Q: What does r2SCAN meta-GGA give for YPd2Ga5 (No. 71)?
A: The worst-axis resistivity scaling figure of merit ρ_0 × λ is 16.2 ×10⁻¹⁶ Ω m².

Task: estimate the r2SCAN meta-GGA result for Ca10Si6F (No. 121).
Answer: worst-axis resistivity scaling figure of merit ρ_0 × λ 89.5 ×10⁻¹⁶ Ω m² and transport spin polarization -84 %

Q: What does r2SCAN meta-GGA give for BaZn2 (No. 12)?
A: The worst-axis resistivity scaling figure of merit ρ_0 × λ is 48.1 ×10⁻¹⁶ Ω m².

Task: estimate the r2SCAN meta-GGA result for LaPt3B (No. 74).
Answer: worst-axis resistivity scaling figure of merit ρ_0 × λ 30.3 ×10⁻¹⁶ Ω m²

Q: What does r2SCAN meta-GGA give for La6YIn2 (C2/m)?
A: The worst-axis resistivity scaling figure of merit ρ_0 × λ is 30.5 ×10⁻¹⁶ Ω m².

Q: What does r2SCAN meta-GGA give for La2CuZn4Ge3 (No. 115)?
A: The worst-axis resistivity scaling figure of merit ρ_0 × λ is 112 ×10⁻¹⁶ Ω m².

Q: What does r2SCAN+rVV10 give for Y5SnTe5 (No. 12)?
A: The worst-axis resistivity scaling figure of merit ρ_0 × λ is 58.1 ×10⁻¹⁶ Ω m².

Q: What does r2SCAN meta-GGA give for Ni3AuZn2 (P4/mmm)?
A: The worst-axis resistivity scaling figure of merit ρ_0 × λ is 11.6 ×10⁻¹⁶ Ω m².